When the vanadium nickel germanide VNiGe (space group P-6m2, no. 187) is calculated with r2SCAN, the volume is 13 Å³/atom. We ran r2SCAN on Ni2PtZn (space group I-4m2) and found that its states at the Fermi level is 0.67 per eV per atom. When intermetallic ZrTi2 (space group Cmcm, no. 63) is calculated with r2SCAN, the electrons per atom (filled shells, Zr 4d) is 3.3, the band centre from the Fermi level (filled shells, Zr 4d) is -1.59 eV, the electrons per atom (filled shells, Ti 3d) is 2.9 and the band centre from the Fermi level (filled shells, Ti 3d) is -1.27 eV. When intermetallic Mg6NbV2Pb3 (space group C2/m, no. 12) (in the Mg6Ti2NbPb3 lattice) is calculated with PBEsol, the lowest optical phonon at the zone centre (negative if imaginary) is 60.17 cm⁻¹. When intermetallic Co2Ni3Pt (space group R-3m, no. 166) is calculated with r2SCAN, the elastic constant (C11) is 380 GPa, the elastic constant (C12) is 161 GPa, the elastic constant (C13) is 130 GPa, the elastic constant (C33) is 379 GPa, the elastic constant (C44) is 54.7 GPa and the elastic constant (C14) is -14.9 GPa. We ran PBEsol on NaSr2AcTeSe3 (space group Pm) and found that its hole mass (harmonic mean over directions) is 0.608 m_e, its shear modulus (Hill average) is 23.91 GPa, its Young's modulus (Hill average) is 60.07 GPa, its highest zone-centre vibration of the computed cell is 167.8 cm⁻¹, its energy of mixing from NaSr2AcTe4 and NaSr2AcSe4 in the P2/m structure is 2.849 meV/atom and its Poisson's ratio (Hill average) is 0.256. We ran HSE06 on intermetallic LaRuNiGa2 (space group P4/nmm, no. 129) and found that its density of states within about 0.2 eV of the Fermi level is 0.487 states/eV per atom. When triclinic RbNbO3 is calculated with r2SCAN, the rms displacement at 298 K (Rb, a) is 0.196 Å, the rms displacement at 298 K (Rb, b) is 0.191 Å, the rms displacement at 298 K (Rb, c) is 0.213 Å, the rms displacement at 298 K (Nb, a) is 0.082 Å, the rms displacement at 298 K (Nb, b) is 0.099 Å and the rms displacement at 298 K (Nb, c) is 0.093 Å. When the sodium iron fluoride NaFeF6 (space group R-3, no. 148) is calculated with RS-DDH, the largest spin moment on one atom is 2.803 μB. We ran HSE06+D3 on EuZn2P2 (space group P-3m1) and found that its formation energy is -0.9 eV/atom. We ran r2SCAN on the calcium copper silicide CaCu6Si2 (space group P4/mmm, no. 123) and found that its volume is 14 Å³/atom. We ran HSE06 + spin-orbit coupling on conduction-band electrons in Be1 Mg1 P4 Si2 (space group I-4, no. 82) and found that its Seebeck coefficient at 300 K (doping 1e+18 per cm³) is -371 μV/K, its Seebeck coefficient at 300 K (doping 1e+19 per cm³) is -184 μV/K, its Seebeck coefficient at 300 K (doping 1e+20 per cm³) is -76 μV/K and its Seebeck coefficient at 300 K (doping 1e+21 per cm³) is -34 μV/K. When the As2 Cu5 O10(111) surface (space group P-1, no. 2) (outermost layer O, subsurface O) is calculated with r2SCAN, the outer atoms move out from slab middle (O) is 0.05 Å. When delafossite CuInO2 (space group R-3m) is calculated with optB86b-vdW (remark: doubtful), the hole mass (harmonic mean over directions) is 3.481 m_e. We ran r²SCAN+U on the gallium chromium tin oxide GaCrSnO6 (space group P42nm, no. 102) and found that its mean phonon frequency (Ga) is 212 cm-1, its mean phonon frequency (Cr) is 318 cm-1, its mean phonon frequency (Sn) is 198 cm-1 and its mean phonon frequency (O) is 460 cm-1. When Y3NTe3 (space group P21/c) is calculated with r²SCAN + spin-orbit coupling, the undoped Seebeck coefficient with scattering by density of states (900 K) is 684 μV/K. We ran r2SCAN on the magnesium mercury sulfide Mg4HgS5 (space group R3m, no. 160) and found that its vibrational free energy (50 K) is 41 meV/atom, its vibrational free energy (100 K) is 38 meV/atom, its vibrational free energy (200 K) is 22 meV/atom, its vibrational free energy (600 K) is -123 meV/atom and its vibrational free energy (1000 K) is -340 meV/atom. We ran SG4 on a free-standing 2D crystal of S1 Se3 Sn1 Ti1 (space group Cm, no. 8) (2 monolayers) and found that its density of states within about 0.2 eV of the Fermi level is 0.262 states/eV per atom. We ran r2SCAN on the titanium tungsten nitride TiWN2 (space group P63/mmc, no. 194) and found that its density is 11.01 g/cm³, its cohesive energy is 6.53 eV/atom and its states at Fermi level is 0.51 per eV per atom. We ran PBEsol on the potassium lithium arsenide KLi2As (space group R-3m, no. 166) and found that its mean electron effective mass is 0.17 m_e. When Cd2SnSiAs4 (space group Ama2) is calculated with PET-OMAD-S (machine-learned potential), the transverse speed of sound in a polycrystal is 2.100 km/s and the elastic Debye temperature is 236.4 K. We ran r2SCAN on AgMnTiS4 (space group Imma) (remark: metallic, and in good metals electrons carry most of the heat) and found that its bulk over shear modulus is 4.05, its longitudinal sound speed is 5.05 km/s, its transverse sound speed is 2.18 km/s, its mean sound speed is 2.46 km/s, its Debye temperature is 272 K and its minimum lattice thermal conductivity is 0.72 W/(m K). When the Ga3 Li2 O8 Sb1(100) surface (space group P4332, no. 212) is calculated with r2SCAN (remark: may be polar), the surface energy is 1.5 J/m2. When HfPdCuIn (space group Imm2) is calculated with r2SCAN, the lattice constant a is 4.561 Å, the lattice constant b is 4.564 Å, the lattice constant c is 6.468 Å, the density is 11.43 g/cm³, the mean distance to the nearest neighbour is 2.794 Å and the mean distance from Cu to its 8 nearest neighbours is 2.796 Å. When the lithium tantalum niobium oxide Li2TaNbO4 (space group P-6m2, no. 187) (at T = 600 K) is calculated with r2SCAN, the median speed (heat carriers along the worst direction) is 3.0 km/s and the median lifetime (heat carriers along the worst direction) is 14 ps. When Ge1 S2 (space group Pa-3, no. 205) is calculated with r²SCAN+rVV10, the shear modulus is 25 GPa and the Young's modulus is 69 GPa. Measurements on Ge1 S2 (amorphous) find a shear modulus of 6.06 GPa (glass, listed for glass transition range) and a Young's modulus of 20 GPa. When Ag3 Ni1 O8 P2 (space group C2/m, no. 12) is calculated with r²SCAN+U, the mean Bader basin volume (Ag) is 16.7 Å³, the mean Bader basin volume (Ni) is 8.8 Å³, the mean Bader basin volume (P) is 2.8 Å³ and the mean Bader basin volume (O) is 12.4 Å³. When intermetallic HfRhPdAl (space group F-43m, no. 216) is calculated with r2SCAN, the electrons per atom (filled shells, Hf 5d) is 2.8, the band centre from the Fermi level (filled shells, Hf 5d) is -3.41 eV, the electrons per atom (filled shells, Rh 4d) is 8.4, the band centre from the Fermi level (filled shells, Rh 4d) is -3.07 eV, the electrons per atom (filled shells, Pd 4d) is 9.2 and the band centre from the Fermi level (filled shells, Pd 4d) is -4.20 eV. When a-Hf0.58Zr0.23La0.19O1.905 is calculated with r²SCAN+rVV10 (remark: a learned potential made the glass), the Cahill-Pohl minimum thermal conductivity at 300 K is 0.87 W/(m K), the Cahill-Pohl minimum thermal conductivity at high temperature is 0.96 W/(m K), the longitudinal speed of sound is 4.75 km/s and the transverse speed of sound is 2.46 km/s. We ran r2SCAN on the indium rhodium oxide In2Rh3O8 (space group C2/m, no. 12) and found that its mean Bader charge (In) is 1.96 e, its mean Bader charge (Rh) is 1.46 e and its mean Bader charge (O) is -1.04 e. When intermetallic BaAg4Al4 (space group P42/nmc, no. 137) is calculated with r2SCAN, the interband ε2 (3 eV) is 13 and the interband ε2 (5 eV) is 3.6. When Ge4 Mo8 Sc9 Si12 Ta3 (space group Pm, no. 6) is calculated with r2SCAN, the shear modulus is 104 GPa and the Young's modulus is 256 GPa.